Task: estimate the PET-MAD-S 1.6 (machine-learned potential) result for orthorhombic Al2 Ga1 N3 [Imm2] (at 9 GPa).
Answer: volume 10.3 Å³ per atom

Q: What does HSE06 give for orthorhombic Ba1 O1 Se1 Sr1 [Pca21]?
A: The theoretical least direct gap is 3.17 eV and the theoretical band gap with spin-orbit coupling is 3.07 eV.

Q: What does HSE06 give for a (011)-oriented monoclinic Cu1 Mn1 O8 P2 surface [P21/m] (terminated by O over Cu and O, from the bulk band edges)?
A: The surface ionization energy is 9.68 eV.

Task: estimate the r2SCAN result for SmIr2P2 [P4/nmm].
Answer: mean Bader basin volume (Sm) 16.5 Å³, mean Bader basin volume (Ir) 18.5 Å³ and mean Bader basin volume (P) 14.0 Å³

Task: estimate the r²SCAN+rVV10 result for rhombohedral Ag2 Br6 Ru1 [R-3].
Answer: site moments (Ag) 0.09 μB, site moments (Ru) 1.08 μB and site moments (Br) 0.07 μB

Q: What does r²SCAN+rVV10 with HSE06 band edges give for antisite Ba on the In sublattice (Ba_In) in tetragonal Ba3 Br1 In1 Se4 [I4/mcm]?
A: The transition level above valence band (+3/+1) is 0.47 eV, the transition level below conduction band (+3/+1) is 2.68 eV, the transition level above valence band (0/-1) is 1.05 eV and the transition level below conduction band (0/-1) is 2.10 eV.

Q: What does r2SCAN give for hexagonal Au5 Eu1 [P6/mmm]?
A: The interband ε2 (0.5 eV) is 78, the interband ε2 (0.75 eV) is 39, the interband ε2 (1 eV) is 19, the interband ε2 (1.25 eV) is 12, the interband ε2 (1.5 eV) is 9.4 and the interband ε2 (2 eV) is 10.

Task: estimate the r²SCAN+rVV10 with HSE06 band edges result for an As-on-Se substitution (As_Se) in orthorhombic antimony(III) selenide [Pnma] (site 4c at 0.37 0.25 0.55).
Answer: zero phonon line (electron capture at charge 0) 1.24 eV, relaxation energy (electron capture at charge 0) 0.33 eV, mean phonon energy (electron capture at charge 0) 13 meV, lower bound on the Huang Rhys factor (electron capture at charge 0) 24.6, classical barrier to nonradiative capture (electron capture at charge 0) 0.62 eV and emission peak if radiative (electron capture at charge 0) 0.91 eV

Task: estimate the HSE06 result for rhombohedral lead orthophosphate.
Answer: theoretical band gap 4.59 eV

Task: estimate the r2SCAN result for monoclinic Cl1 Hf1 S2 Tl1 [P21/m] (-1.5% uniaxial strain along [010]).
Answer: energy relative to the unstrained cell 1.686 meV/atom and uniaxial stress, positive in tension -1.360 GPa

Q: What does PBEsol give for WTi2C3 [Amm2]?
A: The volume is 10.4 Å³ per atom.

Task: estimate the r²SCAN+rVV10 result for Pnma LaLuO3(001) on R-3m NaHF2(01-12).
Answer: work of separation 1.03 J/m², shortest distance across 2.20 Å and interface dipole 1.01 eV